{"compound": "As2SO6", "space_group": "P21212", "system": "holes", "method": "HSE06 + spin-orbit coupling", "thermopower S with 1e+18 carriers/cm³ at 600 K [μV K⁻¹]": 657, "thermopower S with 1e+19 carriers/cm³ at 600 K [μV K⁻¹]": 459, "thermopower S with 1e+20 carriers/cm³ at 600 K [μV K⁻¹]": 266, "thermopower S with 1e+21 carriers/cm³ at 600 K [μV K⁻¹]": 107}
{"compound": "AgNO3", "space_group": "R3m", "system": "p-type carriers", "method": "HSE06 + spin-orbit coupling", "thermopower S with 1e+18 carriers/cm³ at 600 K [μV K⁻¹]": 817, "thermopower S with 1e+19 carriers/cm³ at 600 K [μV K⁻¹]": 619, "thermopower S with 1e+20 carriers/cm³ at 600 K [μV K⁻¹]": 421, "thermopower S with 1e+21 carriers/cm³ at 600 K [μV K⁻¹]": 227}
{"compound": "C4H5AgN2", "space_group": "P21/c", "system": "electrons", "method": "r2SCAN + spin-orbit coupling", "thermopower S with 1e+18 carriers/cm³ at 600 K [μV K⁻¹]": -755, "thermopower S with 1e+19 carriers/cm³ at 600 K [μV K⁻¹]": -557, "thermopower S with 1e+20 carriers/cm³ at 600 K [μV K⁻¹]": -359, "thermopower S with 1e+21 carriers/cm³ at 600 K [μV K⁻¹]": -161}
{"compound": "Ba5In4Te4S7", "space_group": "Imm2", "system": "p-type carriers", "method": "r2SCAN + spin-orbit coupling", "thermopower S with 1e+18 carriers/cm³ at 600 K [μV K⁻¹]": 542, "thermopower S with 1e+19 carriers/cm³ at 600 K [μV K⁻¹]": 344, "thermopower S with 1e+20 carriers/cm³ at 600 K [μV K⁻¹]": 151, "thermopower S with 1e+21 carriers/cm³ at 600 K [μV K⁻¹]": 36}
{"compound": "ScInTe3", "space_group": "Cmc21", "system": "holes", "method": "r2SCAN + spin-orbit coupling", "remark": "The undoped crystal's own electrons and holes change the coefficient by 10 μV/K or more up to 10¹⁸ per cm³ at 600 K and up to 10¹⁹ at 900 K, and the second set's often at heavier doping and lower temperature too. Those values hang on the gap, and on giving electrons and holes the same relaxation time. r2SCAN usually makes a gap too narrow. HSE06 gives these bands a gap of 0.86 eV", "thermopower S with 1e+18 carriers/cm³ at 600 K [μV K⁻¹]": 332, "thermopower S with 1e+19 carriers/cm³ at 600 K [μV K⁻¹]": 290, "thermopower S with 1e+20 carriers/cm³ at 600 K [μV K⁻¹]": 141, "thermopower S with 1e+21 carriers/cm³ at 600 K [μV K⁻¹]": 38}
{"compound": "BiAl2Se4", "space_group": "P4/nnc", "system": "p-type carriers", "method": "HSE06 + spin-orbit coupling", "thermopower S with 1e+18 carriers/cm³ at 600 K [μV K⁻¹]": 766, "thermopower S with 1e+19 carriers/cm³ at 600 K [μV K⁻¹]": 568, "thermopower S with 1e+20 carriers/cm³ at 600 K [μV K⁻¹]": 370, "thermopower S with 1e+21 carriers/cm³ at 600 K [μV K⁻¹]": 172}
{"compound": "ordered W0.5Mo0.5S2", "space_group": "Amm2", "system": "p-type carriers", "method": "r2SCAN + spin-orbit coupling", "remark": "The undoped crystal's own electrons and holes change the coefficient by 10 μV/K or more up to 10¹⁸ per cm³ at 900 K, and the second set's often at heavier doping and lower temperature too. Those values hang on the gap, and on giving electrons and holes the same relaxation time. r2SCAN usually makes a gap too narrow. HSE06 gives these bands a gap of 1.49 eV", "thermopower S with 1e+18 carriers/cm³ at 600 K [μV K⁻¹]": 549, "thermopower S with 1e+19 carriers/cm³ at 600 K [μV K⁻¹]": 352, "thermopower S with 1e+20 carriers/cm³ at 600 K [μV K⁻¹]": 168, "thermopower S with 1e+21 carriers/cm³ at 600 K [μV K⁻¹]": 56}
{"compound": "ZnBeS2", "space_group": "Pmc21", "system": "p-type carriers", "method": "r2SCAN + spin-orbit coupling", "thermopower S with 1e+18 carriers/cm³ at 600 K [μV K⁻¹]": 589, "thermopower S with 1e+19 carriers/cm³ at 600 K [μV K⁻¹]": 392, "thermopower S with 1e+20 carriers/cm³ at 600 K [μV K⁻¹]": 209, "thermopower S with 1e+21 carriers/cm³ at 600 K [μV K⁻¹]": 98}